DFT results

| formula | space group | functional | result |
|---|---|---|---|
| Rh4AlHf5 | P4/mmm, #123 | PET-OMat-S (machine-learned potential) | unit cell volume 176.8 Å³; number of formula units Z 1; volume per atom 17.68 Å³ |
| Ga3WHf2 | R-3m, #166 | r2SCAN+SOC | unit cell volume (hexagonal axes, 18 atoms) 305.9 Å³; volume per atom 17.00 Å³ |